crystal & symmetry & case & theory & longest distance from H to its first shell of neighbours [Å] & strain normal to the (001) plane [%] \\
\hline
C4H4GaI3N2 & P-1, No. 2 & under biaxial strain of -1.6% in the (001) plane & r²SCAN+D3(BJ) & 1.083 & 1.322 \\